First-principles data

Compound; Symmetry; Functional; Remark; Result
CaCuO2; P4/mmm; DFT (LDA); -; "unit-cell volume 44.62 Å³; number of atoms in the cell 4"
KGeH3; Pnma; DFT-r2SCAN; -; unit cell volume (20 atoms) 331.0 Å³
V2WMoTe8; Pmm2; rev-vdW-DF2; -; "cell volume 298.7 Å³; number of atoms in the cell 12"
Te; R-3m; r²SCAN+rVV10; -; "unit cell volume (hexagonal axes, 9 atoms) 307.7 Å³; volume per atom 34.19 Å³"
WBiO4; I4_1/a; PET-OMat-S (machine-learned potential); -; "conventional cell volume 333.8 Å³; number of atoms in the cell 24"
NaAuGeSe2; P2/c; DFT-r2SCAN; -; "unit cell volume 256.6 Å³; number of formula units Z 2"
CsCrCl3; Pbcn; r²SCAN+rVV10; -; "unit cell volume (20 atoms) 545.8 Å³; volume per atom 27.29 Å³"
MoTlOCl4; C2; rVV10; -; "volume of the unit cell 335.2 Å³; number of formula units Z 2"
Mn2PtPdNi2; P4/mmm; DFT (LDA); -; "unit cell volume (6 atoms) 74.14 Å³; volume per atom 12.36 Å³"
CsBeAs; P-6m2; vdW-DF3-opt1; -; "conventional cell volume 76.82 Å³; number of atoms in the cell 3; volume per atom 25.61 Å³"
CaPtZnAl2; I4mm; HSEsol+SOC; -; "unit cell volume 189.2 Å³; number of atoms in the cell 10"
MgZnTeSe; P3m1; DFT-HSE06; -; "volume of the unit cell 111.6 Å³; number of formula units Z 1"
LaAu2Ge2; Fmmm; PBEsol+D3(BJ)-ATM; -; "unit cell volume 395.2 Å³; number of atoms in the cell 20; volume per atom 19.76 Å³"
Ru; -; DFT-PBEsol; -; "volume of the conventional unit cell 26.63 Å³; number of atoms in the cell 2"
Bi2Mg10Te7; Imm2; r²SCAN+rVV10; -; "cell volume 1248 Å³; number of formula units Z 2"
CaMgZn2Se4; Imm2; DFT-HSE06; -; "cell volume 894.3 Å³; number of atoms in the cell 32"
PdPS; Pbcn; r²SCAN+rVV10; -; volume of the conventional unit cell (24 atoms) 434.6 Å³
V3Ni2Ge; Fd-3m; DFT-r2SCAN; -; "cell volume V 1238 Å³; number of atoms in the cell 96; volume per atom 12.90 Å³"
AgSr2CBr; P4/mmm; PET-OMAD-S (machine-learned potential); -; "cell volume 121.7 Å³; number of formula units Z 1"
IrPdGe; P4/nmm; MACE-MPA-0 (machine-learned potential); -; unit cell volume (6 atoms) 96.70 Å³
CrMo3C2; Fmm2; DFT-r2SCAN; -; "volume of the unit cell 266.9 Å³; number of formula units Z 4"
MnPt5; C2/m; DFT-r2SCAN; not the ground state; "volume of the conventional unit cell (12 atoms) 181.8 Å³; volume per atom 15.15 Å³"
Hf2Co2Zn; Immm; DFT-r2SCAN; -; unit cell volume (Z = 2) 151.6 Å³
half-Heusler TiIrAs; F-43m; DFT-PBEsol; -; "volume of the conventional unit cell 203.1 Å³; number of formula units Z 4"